crystal & space group & functional & result \\
\hline
LiSr2OsO6 & I4/m & DFT-r2SCAN & D_calc 6.45 g cm⁻³; energy relative to competing phases -50 meV atom⁻¹; E_coh 5.27 eV atom⁻¹; DOS(EF) 0.37 per eV per atom \\
TiTaB4 & P6/mmm & DFT-r2SCAN & D_calc 8.56 g cm⁻³; E_coh 7.16 eV atom⁻¹; DOS(EF) 0.22 per eV per atom \\